r2SCAN run on Au2RbCs in Fm-3m finished: formation energy = -0.32 eV/atom
LAK run on TaTiSi2 in P4/mmm (remark: doubtful: it includes the strain energy of another functional's geometry) finished: formation energy = -0.20 eV/atom
MACE-MPA-0 (machine-learned potential) run on Li2ZrN2 (lithium zirconium nitride) in P-3m1, +1.6% biaxial strain in (0001), no Poisson relaxation finished: energy relative to the unstrained cell = 6.545 meV/atom, mean in-plane stress, positive in tension = 6.085 GPa
r2SCAN run on NbTa in P4/nmm finished: elastic constant C13 = 150.3 GPa, elastic constant C33 = 266.4 GPa, elastic constant C44 = 36.64 GPa, Drude plasma energy (mean over directions) = 8.314 eV, Drude plasma energy (in the basal plane) = 8.267 eV, Drude plasma energy (along c) = 8.408 eV